At the r²SCAN level, orthorhombic Ho4DySm3 (Pmn21) shows a DOS at EF of 0.95 per eV per atom, a bare Sommerfeld coefficient of 17.84 mJ/(mol K²), a crystallographic density Dx of 8.01 g/cm³ and a net magnetic moment excluding 4f moments of 4.62 μB per formula unit.

According to r²SCAN, monoclinic AgPdHf (C2/m) has an E above hull of 6 meV atom⁻¹, a cohesive energy per atom of 4.93 eV atom⁻¹, a DOS at EF of 0.33 per eV per atom, a bare Sommerfeld coefficient of 2.34 mJ/(mol K²), a crystallographic density Dx of 12.35 g/cm³ and a DFT+SOC formation energy of -0.489 eV atom⁻¹.

According to r²SCAN, Ta3C2 (P-3m1) has an E above hull of 99 meV atom⁻¹, a cohesive energy per atom of 8.43 eV atom⁻¹, a DOS at EF of 0.48 per eV per atom, a bare Sommerfeld coefficient of 5.60 mJ/(mol K²), a crystallographic density Dx of 14.7 g/cm³ and a DFT+SOC formation energy of -0.616 eV atom⁻¹.

At the PBEsol+DMFT level, orthorhombic W2VZrN2 (Amm2) shows a Sommerfeld coefficient γ of 9.342 mJ/(mol K²).

According to r²SCAN, hexagonal GaCrTaC (P63mc) has an E above hull of 93 meV atom⁻¹, a cohesive energy per atom of 5.79 eV atom⁻¹, a DOS at EF of 0.33 per eV per atom, a bare Sommerfeld coefficient of 3.16 mJ/(mol K²), a crystallographic density Dx of 9.90 g/cm³ and a DFT+SOC formation energy of -0.316 eV atom⁻¹.

According to r²SCAN, tetragonal RuMnLaAs2 (I-4m2) has an E above hull of 102 meV atom⁻¹, a cohesive energy per atom of 4.70 eV atom⁻¹, a DOS at EF of 0.45 per eV per atom, a bare Sommerfeld coefficient of 5.30 mJ/(mol K²) and a crystallographic density Dx of 7.61 g/cm³.

According to r²SCAN, ZrCu2 (Cmcm) has an E above hull of 66 meV atom⁻¹, a cohesive energy per atom of 4.61 eV atom⁻¹, a DOS at EF of 0.28 per eV per atom, a bare Sommerfeld coefficient of 2.01 mJ/(mol K²) and a crystallographic density Dx of 7.96 g/cm³.

At the r²SCAN, quasi-harmonic to first order, at constant pressure, with the electrons' part, if any level, rhombohedral LaOF shows a r2SCAN isobaric heat capacity at room temperature of 66.6 J/(mol K).

According to r²SCAN, NaNiIO6 (P312) has a heat capacity at constant volume (50 K) of 19.8 J/(mol K), a heat capacity at constant volume (100 K) of 56.7 J/(mol K), a heat capacity at constant volume (200 K) of 119.7 J/(mol K), a heat capacity at constant volume (298 K) of 159.3 J/(mol K), a heat capacity at constant volume (600 K) of 203.4 J/(mol K) and a heat capacity at constant volume (1000 K) of 216.9 J/(mol K).

According to r²SCAN, orthorhombic Au2Sb (Cmcm) has an E above hull of 71 meV atom⁻¹, a cohesive energy per atom of 3.09 eV atom⁻¹, a DOS at EF of 0.38 per eV per atom, a bare Sommerfeld coefficient of 2.70 mJ/(mol K²), a crystallographic density Dx of 13.71 g/cm³ and a DFT+SOC formation energy of 0.046 eV atom⁻¹.

According to PBEsol+DMFT, trigonal Sn3Ni2 (P-3m1) has a Sommerfeld coefficient γ of 6.615 mJ/(mol K²).

According to r²SCAN, tetragonal ordered W0.75Mo0.25Cr (P4/mmm) has an E above hull of 157 meV atom⁻¹, a cohesive energy per atom of 5.28 eV atom⁻¹, a DOS at EF of 0.47 per eV per atom, a bare Sommerfeld coefficient of 2.24 mJ/(mol K²), a crystallographic density Dx of 13.02 g/cm³ and a DFT+SOC formation energy of 0.161 eV atom⁻¹.

According to r²SCAN+rVV10, tetragonal InBa3S4Cl (I4/mcm) has a phonon contribution to the entropy (T = 50 K) of 54.9 J/(mol K), a phonon contribution to the entropy (T = 100 K) of 142.2 J/(mol K), a phonon contribution to the entropy (T = 200 K) of 267.3 J/(mol K), a phonon contribution to the entropy (T = 298 K) of 350.1 J/(mol K), a phonon contribution to the entropy (T = 600 K) of 502.2 J/(mol K) and a phonon contribution to the entropy (T = 1000 K) of 615.6 J/(mol K).

At the r²SCAN level, Sc3Hf2NbN6 (C2/m) shows an E above hull of 48 meV atom⁻¹, a cohesive energy per atom of 6.98 eV atom⁻¹, a DOS at EF of 0.32 per eV per atom, a bare Sommerfeld coefficient of 9.0 mJ/(mol K²), a crystallographic density Dx of 8.20 g/cm³ and a DFT+SOC formation energy of -1.983 eV atom⁻¹.

According to r²SCAN+rVV10, orthorhombic BiSc3Sb2 (Immm) has an E above hull of 6 meV atom⁻¹, a cohesive energy per atom of 4.50 eV atom⁻¹, a DOS at EF of 0.15 per eV per atom, a bare Sommerfeld coefficient of 2.10 mJ/(mol K²), a crystallographic density Dx of 6.33 g/cm³ and a DFT+SOC formation energy of -1.034 eV atom⁻¹.

At the r²SCAN level, monoclinic Sc6AsSe3S2 (C2/m) shows an E above hull of 32 meV atom⁻¹, a cohesive energy per atom of 5.28 eV atom⁻¹, a DOS at EF of 0.47 per eV per atom, a bare Sommerfeld coefficient of 13.2 mJ/(mol K²) and a crystallographic density Dx of 4.58 g/cm³.

According to r²SCAN, tetragonal NiCrCaAs2 (I-4m2) has an E above hull of 38 meV atom⁻¹, a cohesive energy per atom of 3.87 eV atom⁻¹, a DOS at EF of 0.25 per eV per atom, a bare Sommerfeld coefficient of 2.95 mJ/(mol K²) and a crystallographic density Dx of 5.47 g/cm³.

At the r²SCAN+U level, orthorhombic AmAl2CeO6 (Imm2) shows a DOS at EF of 0.27 per eV per atom, a bare Sommerfeld coefficient of 6.5 mJ/(mol K²) and a crystallographic density Dx of 8.31 g/cm³.

According to PET-OMAD-S (machine-learned potential), tetragonal SnZrTe (P4/nmm) has a minimum optical phonon frequency ω_min at the Γ point (imaginary modes negative) of 77.82 1/cm, an αV/3 (300 K) of 11.14 ppm/K, a linear thermal expansion coefficient perpendicular to the c axis at room temperature of 13.68 ppm/K, a linear thermal expansivity along c at room temperature of 6.082 ppm/K, a mode-averaged Grüneisen parameter at room temperature of 1.737 and a CP(T = 300 K) of 73.41 J/(mol K).

At the r²SCAN level, Ni7Ge3 (C2/m) shows an E above hull of 38 meV atom⁻¹, a cohesive energy per atom of 4.64 eV atom⁻¹, a DOS at EF of 0.49 per eV per atom, a bare Sommerfeld coefficient of 11.6 mJ/(mol K²) and a crystallographic density Dx of 9.21 g/cm³.

According to r²SCAN, Nb2PtAl3 (P63/mmc) has an E above hull of 0.0 meV atom⁻¹, a cohesive energy per atom of 5.66 eV atom⁻¹, a DOS at EF of 0.22 per eV per atom, a bare Sommerfeld coefficient of 3.18 mJ/(mol K²), a crystallographic density Dx of 8.20 g/cm³ and a DFT+SOC formation energy of -0.767 eV atom⁻¹.

At the r²SCAN level, tetragonal In4AuNi (P4/mmm) shows an αV/3 (300 K) of 15.31 ppm/K, a mode-averaged Grüneisen parameter at room temperature of 2.055, a CP(T = 300 K) of 151.26 J/(mol K) and an absolute entropy at 298.15 K of 255.96 J/(mol K).

According to GGA-PBEsol, tetragonal ordered W0.5Mo0.5Pt (P4/mmm) has an absolute entropy at 298.15 K of 74.80 J/(mol K).

According to r²SCAN, Ac2Pd2Au (Cmmm) has an E above hull of 2 meV atom⁻¹, a cohesive energy per atom of 4.61 eV atom⁻¹, a DOS at EF of 0.60 per eV per atom, a bare Sommerfeld coefficient of 7.05 mJ/(mol K²), a crystallographic density Dx of 11.03 g/cm³ and a DFT+SOC formation energy of -0.882 eV atom⁻¹.